Simulation summary

compound; space group; case; method; remark; result
cubic scandium dodecaboride; -; at 4.5 GPa; BEEF-vdW; -; density of electronic states g(E) within roughly 0.4 eV on either side of the Fermi level 0.080 states/eV per atom
HfWTi3C5; R3m, #160; neutral Ti-on-W antisite defect, 40-atom cell; PBEsol; -; density of electronic states g(E) within roughly 0.4 eV on either side of the Fermi level 0.237 states/eV per atom
LaNi6Ge4; P-6m2; neutral Ge vacancy (10-fold site), 33-atom cell; HSE06; -; density of electronic states g(E) within roughly 0.4 eV on either side of the Fermi level 0.436 states/eV per atom
CuNi2Si; I4/mcm, #140; on the lattice of PtNi2Si; optB86b-vdW; -; density of electronic states g(E) within roughly 0.4 eV on either side of the Fermi level 0.582 states/eV per atom
Co2HfSi2; I4/mmm, #139; Sb at the Si position, 1 in 10; OFR2; -; density of electronic states g(E) within roughly 0.4 eV on either side of the Fermi level 0.577 states/eV per atom
Sr2Cu4GeP3; P-4m2, #115; neutral Ge self-interstitial, 40-atom cell; r2SCAN; -; density of electronic states g(E) within roughly 0.4 eV on either side of the Fermi level 0.281 states/eV per atom
YNi4Ga6; P-6m2, #187; neutral Ni vacancy (9-fold site), 33-atom cell; BEEF-vdW; -; density of electronic states g(E) within roughly 0.4 eV on either side of the Fermi level 0.385 states/eV per atom
Sc6PAs5; C2/m; Te substituting for As (site 3 of 3), 1 in 20; r2SCAN; -; density of electronic states g(E) within roughly 0.4 eV on either side of the Fermi level 0.129 states/eV per atom
La6Ge3I5; P-1, #2; neutral I vacancy (site 1 of 3), 28-atom cell; HSE06; -; density of electronic states g(E) within roughly 0.4 eV on either side of the Fermi level 0.296 states/eV per atom
Ca6AgAuSn4; I4/mmm, #139; -; HSEsol; -; density of electronic states g(E) within roughly 0.4 eV on either side of the Fermi level 0.386 states/eV per atom
Nb2WMoO8; Cmmm, #65; -; r2SCAN; -; "density of electronic states g(E) within roughly 0.4 eV on either side of the Fermi level 0.285 states/eV per atom; spin polarization ratio near the Fermi energy -37.28 %; polycrystalline shear modulus in the Voigt-Reuss-Hill approximation 92.95 GPa; isotropic Young's modulus in the Voigt–Reuss–Hill (VRH) scheme 247.4 GPa; max. atomic spin moment ms 1.482 μB; ν (Hill average) 0.331"
TiHf2NbO8; Cmm2, #35; neutral Nb-on-Hf antisite defect (site 1 of 2), 24-atom cell; optB86b-vdW+U; -; "density of electronic states g(E) within roughly 0.4 eV on either side of the Fermi level 0.254 states/eV per atom; spin polarization ratio near the Fermi energy 42.45 %; net μ_spin per cell 1.012 μB; max. atomic spin moment ms 0.467 μB"
Sr2Pt6BP; R-3m, #166; neutral Sr vacancy, 30-atom cell; LDA; -; density of electronic states g(E) within roughly 0.4 eV on either side of the Fermi level 0.348 states/eV per atom
barium iron tantalate; P4/mmm, #123; N at the O position (next to 2 Ta), 1 in 24; HSE12s; not the ground state; "density of electronic states g(E) within roughly 0.4 eV on either side of the Fermi level 0.066 states/eV per atom; spin polarization ratio near the Fermi energy 46.20 %; max. atomic spin moment ms 4.220 μB"
In4Sn; C2/m, #12; -; SG4; -; density of electronic states g(E) within roughly 0.4 eV on either side of the Fermi level 0.458 states/eV per atom
HfTa5W6; C2/m, #12; neutral interstitial O, 24-atom cell; HSE06; -; density of electronic states g(E) within roughly 0.4 eV on either side of the Fermi level 0.563 states/eV per atom
PdSnF6; R-3, #148; -; PBEsol; -; density of electronic states g(E) within roughly 0.4 eV on either side of the Fermi level 0.512 states/eV per atom
BaAg4As2; P42/mnm, #136; Si at the As position, 1 in 8; r2SCAN; -; density of electronic states g(E) within roughly 0.4 eV on either side of the Fermi level 0.244 states/eV per atom
Ti2NbCo6Al3; Pmm2, #25; Mg at the Ti position (next to 4 Al and 8 Co), 1 in 8; r2SCAN+rVV10+SOC; -; density of electronic states g(E) within roughly 0.4 eV on either side of the Fermi level 0.637 states/eV per atom
Sc5BiSiSe3S2; Cm; -; TM; -; density of electronic states g(E) within roughly 0.4 eV on either side of the Fermi level 0.352 states/eV per atom
Ca4Ru4BC3; I4mm, #107; -; r2SCAN; -; "density of electronic states g(E) within roughly 0.4 eV on either side of the Fermi level 0.484 states/eV per atom; polycrystalline shear modulus in the Voigt-Reuss-Hill approximation 38.82 GPa; isotropic Young's modulus in the Voigt–Reuss–Hill (VRH) scheme 95.82 GPa; mixing energy relative to CaRuB and CaRuC in the P4/nmm structure -10.56 meV per atom; vL (polycrystal) 5.050 km s⁻¹; vt (polycrystal) 2.975 km s⁻¹"
dihafnium sulfide; P-3m1, #164; -; PBEsol; -; "density of electronic states g(E) within roughly 0.4 eV on either side of the Fermi level 0.335 states/eV per atom; max. Γ phonon freq. (computed cell) 360.4 1/cm"
NbMoTe4; P-3m1; -1% biaxial strain in the (0001) plane; GAM; -; density of electronic states g(E) within roughly 0.4 eV on either side of the Fermi level 0.512 states/eV per atom
Mn4FeRu3Ni4Ga4; P-43m, #215; +0.75% uniaxial strain along [111]; HSE06; -; "density of electronic states g(E) within roughly 0.4 eV on either side of the Fermi level 0.329 states/eV per atom; spin polarization ratio near the Fermi energy 11.87 %; max. atomic spin moment ms 3.966 μB"
Sc4BiAsSe2; P2/m, #10; neutral Sc vacancy (next to 1 As, 2 Bi and 3 Se), 32-atom cell; mBEEF; -; density of electronic states g(E) within roughly 0.4 eV on either side of the Fermi level 0.380 states/eV per atom
Sc8Ge3BiTe4; R-3m; Si substituting for Ge, 1 in 6; HSE06; -; density of electronic states g(E) within roughly 0.4 eV on either side of the Fermi level 0.194 states/eV per atom
SrCu3O4; P4/mmm, #123; neutral Cu vacancy (site 1 of 2), 32-atom cell; PBEsol; -; "density of electronic states g(E) within roughly 0.4 eV on either side of the Fermi level 0.369 states/eV per atom; spin polarization ratio near the Fermi energy 6.85 %; max. atomic spin moment ms 0.217 μB"
V6AuSi; Pm-3, #200; neutral Si-on-Au antisite defect, 32-atom cell; r2SCAN+D3(BJ); -; "density of electronic states g(E) within roughly 0.4 eV on either side of the Fermi level 1.063 states/eV per atom; spin polarization ratio near the Fermi energy -0.08 %; net μ_spin per cell 8.174 μB; max. atomic spin moment ms 0.417 μB"
VFeNiPt; P4/mmm, #123; 1 + 1 superlattice; TPSS; doubtful; "density of electronic states g(E) within roughly 0.4 eV on either side of the Fermi level 0.690 states/eV per atom; spin polarization ratio near the Fermi energy -79.26 %; max. atomic spin moment ms 2.540 μB"
Mn3Ni; Fmmm, #69; -; PBEsol; doubtful; "density of electronic states g(E) within roughly 0.4 eV on either side of the Fermi level 1.015 states/eV per atom; spin polarization ratio near the Fermi energy 12.55 %; max. atomic spin moment ms 1.709 μB"
GaB2N2P; P3m1, #156; -; BEEF-vdW; -; density of electronic states g(E) within roughly 0.4 eV on either side of the Fermi level 0.101 states/eV per atom
Sr4Ir4AlSnSi2; I4mm, #107; -; PBEsol; -; "density of electronic states g(E) within roughly 0.4 eV on either side of the Fermi level 0.515 states/eV per atom; polycrystalline shear modulus in the Voigt-Reuss-Hill approximation 39.20 GPa; isotropic Young's modulus in the Voigt–Reuss–Hill (VRH) scheme 94.22 GPa; max. Γ phonon freq. (computed cell) 366.3 1/cm; mixing energy relative to Sr2Ir2AlSi and Sr2Ir2SnSi in the P4mm structure 1.914 meV per atom; ν (Hill average) 0.202"